Calculated properties

Mg3Nb2O8 (space group C2/m) by GW (G0W0@r2SCAN) → calculated E_g 7.02 eV
Eu2(CN2)Cl2 (space group C2/m), T/K = 600 by DFT-r2SCAN → lattice heat conductivity 1.8 W m-1 K-1, lattice thermal conductivity κ_l in the absence of isotopic disorder 1.8 W m-1 K-1, lattice thermal conductivity at a grain size of 100 nm 1.4 W m-1 K-1, lattice contribution to the thermal diffusivity 0.97 mm²/s, isochoric heat capacity per unit volume 1.83 MJ/(m³ K), heat-capacity-weighted relative anharmonic linewidth (% of phonon frequency) 5.7
AgNb3O8 (space group C2/c) by MACE-MPA-0 (machine-learned potential) → frequency of the lowest Γ-point optical mode (negative values denote imaginary frequencies) 61.55 1/cm
AgCuZnGeTe4 (space group I-4) by r2SCAN+rVV10 → elastic stiffness constant C11 70.3 GPa, elastic stiffness constant C12 43.5 GPa, elastic stiffness constant C13 44.6 GPa, elastic stiffness constant C33 69.2 GPa, elastic stiffness constant C44 28.3 GPa, elastic stiffness constant C66 26.2 GPa
NiMnTeO6 (space group P4_2nm), T/K = 300 by r2SCAN+U → median mean free path (MFP) of heat-conducting phonons 94 nm, median speed of heat-carrying phonons 4.0 km s⁻¹, median lifetime of heat-carrying phonons 21 ps
SrSb2F12 (space group P-1), interstitial hydrogen atom, growth conditions most conducive to defect formation by r2SCAN+rVV10 with HSE06 band edges (remark: further charges may be stable) → defect formation enthalpy with the Fermi energy at midgap -0.22 eV
FeOCl (space group Pmmn), at 300 K by r2SCAN+U+rVV10 → median phonon group velocity (heat-carrying modes, κ_max direction) 3.1 km s⁻¹, median phonon lifetime (heat-carrying modes, κ_max direction) 14 ps
L12 PdCu3 (space group Pm-3m) by DFT-r2SCAN → single-axis rms displacement u_rms (Pd, 0 K) 0.035 Å, single-axis rms displacement u_rms (Cu, 0 K) 0.043 Å